formula & space group & case & method & remark & midgap formation energy [eV] \\
\hline
Ba2InSbSe5 & Cmc21 & Sb on In's site, in the growth that favours it most & r²SCAN+rVV10 with HSE06 band edges & further charges may be stable; By its imaginary polar vibration the perfect crystal would distort at 0 K, and these numbers are for the undistorted form & 0.39 \\
Ba$_3$ThSe$_5$S$_2$ & Imm2, no. 44 & arsenic incorporated on the sulfur sublattice, growth conditions giving the lowest defect formation energy & r²SCAN+rVV10 with HSE06 band edges & - & 1.68 \\
Li2HPO3·H2O & P21/c & F on O's site, site 4e at 0.26 0.14 0.25, in equilibrium with the phases into which the crystal would decompose & r²SCAN+rVV10 with HSE06 band edges & - & 0.97 \\
BaCu$_2$GeSe$_4$ & P3$_1$21, no. 152 & neodymium incorporated on the copper sublattice, growth conditions giving the lowest defect formation energy & r²SCAN+rVV10 with HSE06 band edges & further charges may be stable & 2.87 \\
tetragonal Al$_2$S$_3$ & - & titanium incorporated on the aluminum sublattice, Wyckoff position 16h (0, 0.02, 0.67), at the chemical potential limit most favourable to the defect & r²SCAN with HSE06 band edges & - & 0.49 \\
Y$_2$O$_2$Te & I4/mmm, no. 139 & interstitial hydrogen atom, growth conditions giving the lowest defect formation energy & r²SCAN with HSE06 band edges & - & 1.39 \\
Cu$_2$ZnSnS$_4$ & Pmn2$_1$, no. 31 & copper-on-zinc antisite, growth conditions giving the lowest defect formation energy & r²SCAN with HSE06 band edges & - & 0.17 \\
Li$_2$W$_2$O$_7$ & P-1, no. 2 & oxygen vacancy, Wyckoff 2i, x = 0.08, y = 0.71, z = 0.87, growth conditions giving the defect its lowest formation energy & r²SCAN with HSE06 band edges & - & 0.92 \\
Hg$_4$BeSe$_5$ & I-4, no. 82 & beryllium vacancy, growth conditions giving the lowest defect formation energy & r²SCAN+rVV10 with HSE06 band edges & further charges may be stable & 1.10 \\
Ba$_2$Ge & Pnma, no. 62 & nitrogen incorporated on the germanium sublattice, growth conditions giving the lowest defect formation energy & r²SCAN with HSE06 band edges & further charges may be stable & 1.18 \\
Al$_2$SiTe & I-42d, no. 122 & silicon-on-aluminum antisite, growth conditions giving the lowest defect formation energy & r²SCAN+rVV10 with HSE06 band edges & - & 1.06 \\
Sc$_4$C$_3$ & I-43d, no. 220 & boron incorporated on the carbon sublattice, growth conditions giving the lowest defect formation energy & r²SCAN with HSE06 band edges & - & 1.05 \\
La3CuGeSe7 & P63 & Sb on Ge's site, in the growth that favours it most & r²SCAN+rVV10 with HSE06 band edges & - & 0.65 \\
LiSi$_2$N$_3$ & Cmc2$_1$, no. 36 & interstitial silicon, growth conditions giving the lowest defect formation energy & r²SCAN with HSE06 band edges & - & 7.54 \\
GaO & P4$_1$2$_1$2, no. 92 & fluorine incorporated on the oxygen sublattice, growth conditions giving the lowest defect formation energy & r²SCAN with HSE06 band edges & further charges may be stable & 0.71 \\
2H-SnS$_2$ & - & niobium incorporated on the tin sublattice, growth conditions giving the lowest defect formation energy & r²SCAN+rVV10 with HSE06 band edges & - & 0.85 \\
Hf$_3$SiO$_8$ & I-42m, no. 121 & interstitial oxygen, growth conditions giving the lowest defect formation energy & r²SCAN with HSE06 band edges & - & 1.99 \\
HfZrO4 & P21 & H on O's site, site 2a at 0.43 0.14 0.37, in the growth that favours it most & r²SCAN with HSE06 band edges & further charges may be stable & -0.64 \\
ordered Cd$_{0.25}$Zn$_{0.75}$Se & P-4m2, no. 115 & cadmium vacancy, growth conditions giving the lowest defect formation energy & r²SCAN+rVV10 with HSE06 band edges & - & 1.03 \\
Pb2(SO4)F2 & C2/c & Cl on O's site, site 8f at 0.09 0.36 0.29, in the growth that favours it most & r²SCAN with HSE06 band edges & further charges may be stable & 1.83 \\
chalcopyrite AgGaSe2 & I-42d & Se on Ga's site, in the growth that favours it most & r²SCAN+rVV10 with HSE06 band edges & - & 1.71 \\
Ag$_2$In$_2$Se$_3$S & C2, no. 5 & silver vacancy, growth conditions giving the lowest defect formation energy & r²SCAN+rVV10 with HSE06 band edges & - & 0.56 \\
La$_2$O$_2$(O$_2$) & C2/m, no. 12 & chlorine incorporated on the oxygen sublattice, 4i site at (0.43, 0, 0.57), in equilibrium with the host's decomposition products & r²SCAN with HSE06 band edges & - & 1.26 \\
Mg$_2$HgSe$_3$ & Cc, no. 9 & magnesium-on-mercury antisite, growth conditions giving the lowest defect formation energy & r²SCAN+rVV10 with HSE06 band edges & - & -0.05 \\
Mg2CdZnS4 & I-42m & Zn vacancy, in the growth that favours it most & r²SCAN with HSE06 band edges & further charges may be stable & 2.09 \\
La$_2$SiO$_5$ & C2/c, no. 15 & interstitial hydrogen atom, growth conditions giving the lowest defect formation energy & r²SCAN with HSE06 band edges & - & 0.66 \\
CaCuSF & P4/nmm & Cu vacancy, in the growth that favours it most & r²SCAN with HSE06 band edges & - & -0.48 \\
Rb2ThF6 & P-62m & Pr(Th) defect, Δμ at the growth limit of lowest defect ΔHf & r²SCAN with HSE06 band edges & further charges may be stable & -1.56 \\
Cu$_2$ScInO$_4$ & P-3m1, no. 164 & oxygen vacancy, Wyckoff position 2d (1/3, 2/3, 0.41), most favorable growth conditions for the defect & r²SCAN with HSE06 band edges & further charges may be stable & 2.57 \\
Bi$_4$O$_7$ & P-1, no. 2 & oxygen vacancy, 2i site at (0.29, 0.05, 0.44), in equilibrium with the host's decomposition products & r²SCAN with HSE06 band edges & further charges may be stable; From another starting structure this defect rearranged the whole cell, so a lower form exists, its energies are upper limits, and its levels may be wrong & 0.60 \\
Sr$_2$Bi$_2$O$_7$ & Imma, no. 74 & fluorine incorporated on the oxygen sublattice, Wyckoff position 8h (0, 0.09, 0.27), chemical potentials set by the host's decomposition phases & r²SCAN with HSE06 band edges & further charges may be stable & -0.54 \\
Sr$_7$GeN$_6$ & Pbcn, no. 60 & interstitial germanium, in equilibrium with the competing phases the host would decompose into & r²SCAN with HSE06 band edges & - & 2.60 \\